* MgGeN2 (R3m): GGA-PBE unit-cell volume (hexagonal axes, 12 atoms) 147.7 Å³
* tetragonal Ba₂AgAu₄Zn₃ (P4̄m2, #115): r²SCAN unit cell volume 231.6 Å³, number of atoms in the cell 10
* tetragonal Ca₂Pd (I4/mmm, #139): TM volume of the conventional unit cell (6 atoms) 165.9 Å³
* monoclinic Sr₃Ag₈TiNb₃O₁₃ (C2, #5): r2SCAN+rVV10 unit cell volume 1617 Å³, number of formula units Z 4
* tetragonal ordered Mg₀.₈Cd₀.₂Te (I4̄m2, #119): TM unit cell volume 667.7 Å³, number of atoms in the cell 20
* hexagonal ErRhSn (P6̄2m, #189): GGA-PBE unit cell volume 187.7 Å³, number of atoms in the cell 9, volume per atom 20.86 Å³
* monoclinic Co₂Ni₅Pt₂ (C2/m, #12): r²SCAN cell volume V (18 atoms) 212.4 Å³
* monoclinic LiP₂ (C2/m, #12): r²SCAN cell volume 220.0 Å³, number of atoms in the cell 12
* monoclinic ordered W₀.₅Mo₀.₅Te₂ (P2₁/m, #11): r2SCAN+D3(BJ) unit cell volume (12 atoms) 310.9 Å³, volume per atom 25.90 Å³
* triclinic Cs₂In₂(Te₄O₁₀)(TeO₃)₂ (P1̄, #2): HSEsol unit-cell volume 466.4 Å³, number of atoms in the cell 26, volume per atom 17.94 Å³
* In2GaAs3 (I-4m2): r²SCAN cell volume V 318.1 Å³, number of formula units Z 2
* orthorhombic Ca₂HfS₄ (Cmmm, #65): r2SCAN+rVV10 unit cell volume 342.7 Å³, number of atoms in the cell 14
* CrB-type NbB (Cmcm, #63): PET-OMat-S (machine-learned potential) unit-cell volume (Z = 4) 92.60 Å³, volume per atom 11.57 Å³
* rhombohedral HfSnO₄ (R3̄m, #166): GGA-PBE unit cell volume (hexagonal axes, 18 atoms) 200.5 Å³
* orthorhombic BaMg₂Ga (Cmcm, #63): r²SCAN cell volume 469.6 Å³, number of atoms in the cell 16
* trigonal BaGe₂Te₃ (P3̄m1, #164): MS-B86bl volume of the unit cell (6 atoms) 191.5 Å³
* Mg4LaIr2 (P42/mnm): PET-MAD-S 1.6 (machine-learned potential) unit-cell volume (14 atoms) 284.6 Å³
* rhombohedral YSb₃Te₆ (R3m, #160): optB86b-vdW unit cell volume (hexagonal axes, Z = 3) 984.9 Å³
* tetragonal Er₂Cu₂In (P4/mbm, #127): r²SCAN unit cell volume 202.2 Å³, number of formula units Z 2
* tetragonal Ta₄WOsTe₂ (P4mm, #99): r2SCAN+rVV10 unit-cell volume 157.1 Å³, number of formula units Z 1, volume per atom 19.64 Å³
* cubic Tl₃NbTe₄ (I4̄3m, #217): r2SCAN+rVV10 conventional cell volume 566.4 Å³, number of formula units Z 2
* tetragonal SrTe₂ (I4/mcm, #140): GGA-PBEsol volume of the conventional unit cell 401.5 Å³, number of atoms in the cell 12, volume per atom 33.46 Å³
* monoclinic CuMgPuSe₃ (P2₁/m, #11): r²SCAN cell volume V 266.5 Å³, number of atoms in the cell 12, volume per atom 22.21 Å³
* monoclinic RbLi₂(IO₃)₃ (P2₁/c, #14): r²SCAN unit cell volume (Z = 4) 972.6 Å³